Computed values

Within PET-OMAD-S (machine-learned potential), PbZnSe2 [I-42d] (remark: doubtful: it relaxed to a cell whose proportions differ from the given one's by over 8%) is found to have a conventional cell volume of 423.4 Å³ and a number of atoms in the cell of 16.